DFT results

crystal  space group  functional  unit cell volume [Å³]  number of formula units Z
W3Cr3C2N4  No. 156  MS-B86bl  116.0  1